DFT results

According to r2SCAN, YSc<sub>2</sub>Hf (space group C2/m, #12) has a nearest-neighbour Hf–Hf distance of 2.86 angstrom, a nearest-neighbour bond length d(Sc–Hf) of 3.07 angstrom and a nearest-neighbour bond length d(Y–Hf) of 3.16 angstrom.

According to r2SCAN, Cd2MnS3 (space group Cm) has a nearest-neighbour bond length d(Mn–S) of 2.42 angstrom and a nearest-neighbour bond length d(Cd–S) of 2.52 angstrom.

According to r2SCAN, LiPaNSe (space group R-3m, #166) has a nearest-neighbour bond length d(Pa–N) of 2.23 angstrom and a nearest-neighbour bond length d(Li–Se) of 2.46 angstrom.

According to r2SCAN+U, Na3WF8 (space group C2/c) has a nearest-neighbour bond length d(W–F) of 1.98 angstrom and a nearest-neighbour bond length d(Na–F) of 2.22 angstrom.

According to r2SCAN+U, La<sub>3</sub>GdCu<sub>2</sub>O<sub>8</sub> (space group P4mm, #99) has a nearest-neighbour bond length d(Cu–O) of 1.99 angstrom, a nearest-neighbour bond length d(Gd–O) of 2.30 angstrom and a nearest-neighbour bond length d(La–O) of 2.37 angstrom.

According to r2SCAN, Ca<sub>8</sub>PdCu<sub>2</sub> (space group Cm, #8) has a nearest-neighbour bond length d(Ca–Cu) of 2.90 angstrom and a nearest-neighbour bond length d(Ca–Pd) of 3.00 angstrom.

According to r2SCAN+rVV10, BaTiSe<sub>2</sub>S (space group P4/mmm, #123) has a nearest-neighbour bond length d(Ti–S) of 2.37 angstrom, a nearest-neighbour bond length d(Ti–Se) of 2.54 angstrom and a nearest-neighbour bond length d(Ba–Se) of 3.47 angstrom.

According to r2SCAN, Ba<sub>8</sub>Zn<sub>2</sub>Ga (space group C2/m, #12) has a nearest-neighbour bond length d(Ba–Zn) of 3.30 angstrom and a nearest-neighbour bond length d(Ba–Ga) of 3.53 angstrom.

At the r2SCAN level, AuInGa2 (space group R3m) shows a nearest-neighbour bond length d(Au–Ga) of 2.67 angstrom and a nearest-neighbour bond length d(Au–In) of 2.84 angstrom.

At the r2SCAN level, La2PtGa10 (space group I4/mmm) shows a nearest-neighbour Ga–Ga distance of 2.44 angstrom, a nearest-neighbour bond length d(Pt–Ga) of 2.58 angstrom and a nearest-neighbour bond length d(La–Ga) of 3.29 angstrom.

According to r2SCAN, Sr<sub>2</sub>Au<sub>4</sub>AlSn<sub>3</sub> (space group P-4m2, #115) has a nearest-neighbour bond length d(Au–Al) of 2.70 angstrom, a nearest-neighbour bond length d(Au–Sn) of 2.70 angstrom and a nearest-neighbour bond length d(Sr–Sn) of 3.49 angstrom.

At the r2SCAN level, ZrNiPtIn (space group F-43m, #216) shows a nearest-neighbour bond length d(Ni–In) of 2.80 angstrom, a nearest-neighbour bond length d(Zr–Ni) of 2.80 angstrom and a nearest-neighbour bond length d(Zr–Pt) of 2.80 angstrom.

According to r2SCAN, Mg<sub>3</sub>Ag<sub>2</sub>Al (space group Fd-3m, #227) has a nearest-neighbour bond length d(Ag–Al) of 2.68 angstrom and a nearest-neighbour bond length d(Mg–Ag) of 2.82 angstrom.

At the r2SCAN level, SmGdV<sub>2</sub>O<sub>8</sub> (space group I-4m2, #119) shows a nearest-neighbour bond length d(V–O) of 1.71 angstrom, a nearest-neighbour bond length d(Gd–O) of 2.36 angstrom and a nearest-neighbour bond length d(Sm–O) of 2.36 angstrom.

According to r2SCAN+rVV10, HfTi<sub>2</sub>Te<sub>4</sub> (space group C2/m, #12) has a nearest-neighbour bond length d(Ti–Te) of 2.74 angstrom and a nearest-neighbour bond length d(Hf–Te) of 2.86 angstrom.

According to r2SCAN, La<sub>2</sub>Pt<sub>3</sub>CuSb<sub>4</sub> (space group P-4m2, #115) has a nearest-neighbour bond length d(Pt–Sb) of 2.62 angstrom, a nearest-neighbour bond length d(Cu–Sb) of 2.68 angstrom and a nearest-neighbour bond length d(La–Pt) of 3.41 angstrom.

At the r2SCAN level, VO(AsO<sub>4</sub>) (space group Pna2<sub>1</sub>, #33) shows a nearest-neighbour bond length d(V–O) of 1.62 angstrom and a nearest-neighbour bond length d(As–O) of 1.64 angstrom.

According to r2SCAN+rVV10, CsKZn2Cl6 (space group C2/c) has a nearest-neighbour bond length d(Zn–Cl) of 2.21 angstrom, a nearest-neighbour bond length d(K–Cl) of 3.02 angstrom and a nearest-neighbour bond length d(Cs–Cl) of 3.49 angstrom.

According to r2SCAN, Cu<sub>2</sub>CdGeSe<sub>4</sub> (space group Pmn2<sub>1</sub>, #31) has a nearest-neighbour bond length d(Cu–Se) of 2.40 angstrom, a nearest-neighbour bond length d(Ge–Se) of 2.40 angstrom and a nearest-neighbour bond length d(Cd–Se) of 2.65 angstrom.

According to r2SCAN, K<sub>3</sub>Ca<sub>2</sub>TcO<sub>6</sub> (space group C2/m, #12) has a nearest-neighbour bond length d(Tc–O) of 1.98 angstrom, a nearest-neighbour bond length d(Ca–O) of 2.32 angstrom and a nearest-neighbour bond length d(K–O) of 2.63 angstrom.

According to r2SCAN, Y3Ru2Zn3 (space group Cmcm) has a nearest-neighbour bond length d(Ru–Zn) of 2.51 angstrom, a nearest-neighbour bond length d(Y–Zn) of 2.92 angstrom and a nearest-neighbour bond length d(Y–Ru) of 2.94 angstrom.

According to r2SCAN, MgMn<sub>2</sub>Ni<sub>9</sub> (space group P4/mmm, #123) has a nearest-neighbour bond length d(Mn–Ni) of 2.49 angstrom, a nearest-neighbour Ni–Ni distance of 2.50 angstrom and a nearest-neighbour bond length d(Mg–Ni) of 2.52 angstrom.

According to r2SCAN, NiRhPdPt (space group I-4m2) has a nearest-neighbour bond length d(Ni–Rh) of 2.69 angstrom and a nearest-neighbour bond length d(Pd–Pt) of 2.69 angstrom.

According to r2SCAN+U, Ba<sub>2</sub>MnTiO<sub>6</sub> (space group R-3m, #166) has a nearest-neighbour bond length d(Mn–O) of 1.90 angstrom, a nearest-neighbour bond length d(Ti–O) of 1.94 angstrom and a nearest-neighbour bond length d(Ba–O) of 2.77 angstrom.

At the r2SCAN+rVV10 level, Ba<sub>3</sub>U<sub>2</sub>VS<sub>9</sub> (space group P-3m1, #164) shows a nearest-neighbour bond length d(V–S) of 2.42 angstrom, a nearest-neighbour bond length d(U–S) of 2.53 angstrom and a nearest-neighbour bond length d(Ba–S) of 3.55 angstrom.

According to r2SCAN, Sc<sub>3</sub>TeS (space group P2<sub>1</sub>/m, #11) has a nearest-neighbour bond length d(Sc–S) of 2.57 angstrom and a nearest-neighbour bond length d(Sc–Te) of 2.96 angstrom.

At the r2SCAN+U level, LiNpO<sub>2</sub>(AsO<sub>4</sub>) (space group P-1, #2) shows a nearest-neighbour bond length d(As–O) of 1.67 angstrom, a nearest-neighbour bond length d(Np–O) of 1.76 angstrom and a nearest-neighbour bond length d(Li–O) of 2.02 angstrom.

According to r2SCAN, FeHf<sub>5</sub>Te<sub>3</sub> (space group Pnma, #62) has a nearest-neighbour bond length d(Fe–Hf) of 2.58 angstrom and a nearest-neighbour bond length d(Hf–Te) of 2.89 angstrom.

At the r2SCAN level, Ba2PdGa3 (space group Pmm2) shows a nearest-neighbour Ga–Ga distance of 2.54 angstrom, a nearest-neighbour bond length d(Pd–Ga) of 2.57 angstrom, a nearest-neighbour bond length d(Ba–Ga) of 3.53 angstrom and a nearest-neighbour bond length d(Ba–Pd) of 3.53 angstrom.

According to r2SCAN, Y2PtCu3 (space group Pmm2) has a nearest-neighbour Cu–Cu distance of 2.38 angstrom, a nearest-neighbour bond length d(Pt–Cu) of 2.51 angstrom, a nearest-neighbour bond length d(Y–Cu) of 2.98 angstrom and a nearest-neighbour bond length d(Y–Pt) of 3.01 angstrom.

At the r2SCAN+rVV10 level, Ba2Au2SbAs (space group P-6m2) shows a nearest-neighbour bond length d(Au–As) of 2.70 angstrom, a nearest-neighbour bond length d(Au–Sb) of 2.70 angstrom and a nearest-neighbour bond length d(Ba–Au) of 3.48 angstrom.

At the r2SCAN level, ScW<sub>2</sub> (space group Fd-3m, #227) shows a nearest-neighbour W–W distance of 2.69 angstrom and a nearest-neighbour bond length d(Sc–W) of 3.16 angstrom.